Simulation summary

DyIrIn in P-62m, (11-20) surface, slab: large by RPBE -> C adsorption energy (RPBE) 1.56 eV